DFT results

Formula & Space group & Theory & Result \\
\hline
Ta2PdSi2 & Immm & LDA & unit cell volume 145.9 Å³; number of formula units Z 2 \\
Co21Os2B6 & Fm-3m, no. 225 & r2SCAN & unit-cell volume (Z = 4) 1123 Å³; volume per atom 9.680 Å³ \\
Ca2CuAlSi2 & Pmmn, no. 59 & PBE & volume of the unit cell (Z = 2) 255.0 Å³; volume per atom 21.25 Å³ \\
cotunnite-type CaF2 & - & optB88-vdW & unit cell volume (Z = 4) 151.2 Å³ \\